Computed values

monoclinic Sc5TiN4 [C2/m] | r²SCAN | unit cell volume (Z = 2): 269.2 Å³
monoclinic Y5HfN6 [C2/m] | r²SCAN | volume of the conventional unit cell: 335.8 Å³ | number of atoms in the cell: 24
cubic Li2Pd3B [P4332] | vdW-DF-cx | unit cell volume (Z = 4): 308.9 Å³ | volume per atom: 12.87 Å³
LiV3O8 [P21/m] | r²SCAN | unit-cell volume (Z = 2): 269.3 Å³ | volume per atom: 11.22 Å³
trigonal GaB2NSb2 [P3m1] | GGA-PBEsol | volume of the unit cell: 96.24 Å³ | number of formula units Z: 1
hexagonal V5Ta [P-62m] | PET-OMAD-S (machine-learned potential) | cell volume V: 85.12 Å³ | number of formula units Z: 1
rhombohedral zinc silicon nitride (ZnSiN2) [R3m] | PBE+D3(BJ) | volume of the conventional unit cell (hexagonal axes, Z = 3): 126.9 Å³ | volume per atom: 10.58 Å³
baddeleyite-type titania [P21/c] | GGA-PBE | unit cell volume (12 atoms): 119.6 Å³